First-principles data

DFT-r2SCAN gives monoclinic LuAM a self-trapping energy of the electron polaron of 0.26 eV, an energy of the self-trapped electron level below the conduction band edge of 1.94 eV and an energy level below the CBM of an electron self-trapped on Lu of 1.94 eV.